Simulation summary

[r2SCAN meta-GGA] trigonal Cu5C2S [P3, #143]: magnetic moment = 0.00 μB/formula unit
[r2SCAN meta-GGA] tetragonal dysprosium uranium oxide (DyUO4) [I4_1/amd, #141] (remark: 4f moments left out): magnetic moment = 1.00 μB/formula unit
[DFT (PBEsol)] tetragonal Mn-Ni-Ga compound MnNi5Ga4 [P4/mmm, #123] (remark: another spin order may be lower): magnetic moment = 4.11 μB/formula unit
[DFT-LDA] cubic manganese sulfide (MnS2) [Fd-3m, #227]: magnetic moment = 2.66 μB/formula unit
[r2SCAN meta-GGA] monoclinic Pu-Co-Ga compound PuCoGa [C2/m, #12]: magnetic moment = 4.39 μB/formula unit
[r2SCAN+rVV10] cinnabar (HgS) [P3121]: magnetic moment = 0.00 μB/formula unit
[HSE06 hybrid DFT] spinel Cr2HgS4: magnetic moment = 6.00 μB/formula unit
[r2SCAN+rVV10] orthorhombic barium yttrium copper selenide (BaYCuSe3) [Cmcm, #63]: magnetic moment = 0.00 μB/formula unit
[r2SCAN+rVV10] K2AgNbO4 [Amm2]: magnetic moment = 0.00 μB/formula unit
[r2SCAN meta-GGA] Sb2RuFeO6 [P4/mmm] (remark: another spin order may be lower): magnetic moment = 6.28 μB/formula unit
[DFT (PBEsol)] TiHfZrNbO8 [Pmmm]: magnetic moment = 0.35 μB/formula unit
[DFT (PBEsol)] rhombohedral copper manganese chloride (CuMnCl3) [R-3, #148]: magnetic moment = 0.00 μB/formula unit
[r2SCAN+U] orthorhombic manganese aluminum fluoride (MnAlF5) [Cmcm, #63]: magnetic moment = 0.00 μB/formula unit
[r2SCAN+rVV10] monoclinic manganese ruthenium bromide (MnRuBr6) [C2/m, #12] (remark: another spin order may be lower): magnetic moment = 6.80 μB/formula unit
[rVV10] monoclinic Ru-Co compound Ru2Co3 [C2/m, #12] (remark: another spin order may be lower): magnetic moment = 4.15 μB/formula unit
[r2SCAN meta-GGA] ZrVRu2 [P4/mmm] (remark: another spin order may be lower): magnetic moment = 1.02 μB/formula unit
[r2SCAN meta-GGA] PbLa4Si3O13 [P63]: magnetic moment = 0.00 μB/formula unit
[r2SCAN+U] monoclinic potassium manganese palladium chloride (K2MnPdCl6) [P2_1/c, #14]: magnetic moment = 0.00 μB/formula unit
[r2SCAN+U] triclinic Fe7Si4O16 [P1, #1]: magnetic moment = 2.00 μB/formula unit
[r2SCAN meta-GGA] orthorhombic TiAsSe [Immm, #71]: magnetic moment = 0.00 μB/formula unit
[r2SCAN+rVV10] IrGe2 [Cmce]: magnetic moment = 0.00 μB/formula unit
[r2SCAN+rVV10] monoclinic Mn2OF3 [C2/m, #12]: magnetic moment = 0.00 μB/formula unit
[HSE06 hybrid DFT] rhombohedral Sc-Co-Pt compound Sc2Co3Pt [R-3m, #166]: magnetic moment = 3.52 μB/formula unit
[DFT-LDA] B2 TiCo [Pm-3m]: magnetic moment = 0.50 μB/formula unit
[r2SCAN meta-GGA] cubic Pt-Cd compound PtCd4 [Im-3m, #229]: magnetic moment = 0.00 μB/formula unit
[r2SCAN+rVV10] monoclinic ZrNa2Cl6: magnetic moment = 0.00 μB/formula unit
[LC-ωPBE] monoclinic vanadium lead iodide (VPb2I6) [C2/m, #12] (remark: another spin order may be lower): magnetic moment = 3.00 μB/formula unit
[r2SCAN+rVV10] Ca4Ge2S3 [P63/mmc]: magnetic moment = 0.00 μB/formula unit
[DFT (PBE)] trigonal magnesium cadmium cobalt oxide (MgCdCo2O4) [P3m1, #156] (remark: not the ground state): magnetic moment = 6.04 μB/formula unit
[BLYP] hexagonal Ni-Ag compound Ni7Ag2 [P-62m, #189] (remark: another spin order may be lower): magnetic moment = 3.98 μB/formula unit
[r2SCAN meta-GGA] orthorhombic chromium cobalt boride (CrCoB8) [P2_12_12, #18]: magnetic moment = 0.00 μB/formula unit
[r2SCAN meta-GGA] La2YC2 [P-3m1]: magnetic moment = 0.00 μB/formula unit